DFT results

AsOBr [Pbcm]
functional: r2SCAN+rVV10
atomic volume: 23.0 Å³/atom

ScGaN₂ [P3m1]
functional: r2SCAN+rVV10
mass per unit volume: 5.10 g/cm³
decomposition energy ΔEd (compound minus competing phases): 194 meV/atom
atomisation energy per atom: 5.50 eV atom⁻¹